DFT results

DFT (r2SCAN) run on orthorhombic Hf3Co2Zn3 [Cmcm, #63] finished: average volume per atom = 15.9 Å3/atom
DFT (r2SCAN) run on tetragonal Mg5HfPd4 [P4/mmm, #123] finished: average volume per atom = 16.9 Å3/atom
DFT (PBEsol) run on monoclinic Cs2AlVTe4 [C2, #5] finished: average volume per atom = 39.0 Å3/atom
DFT (r2SCAN) run on monoclinic Ag2RuO4 [C2/m, #12] finished: average volume per atom = 12.6 Å3/atom